PrZnGa [P63/mmc], (10-13) surface | DFT-r2SCAN | E_surf 1.13 J/m²
PtNi2Cu3 intermetallic [P-6m2], (11-20) surface plane, 6.4 Å film | DFT-HSE06 (remark: doubtful: it includes the strain energy of another functional's geometry) | E_surf 1.11 J/m²
scandium hafnium antimonide ScHfSb [P4/nmm], (100) surface plane, terminated by ScHfSb over ScHfSb | DFT-r2SCAN | E_surf 1.44 J/m²
lanthanum zinc chromium oxide La2ZnCrO6 [R-3], (11-20) surface plane, 11.1 Å film | CHGNet 0.3.0 (machine-learned potential) | E_surf 0.58 J/m²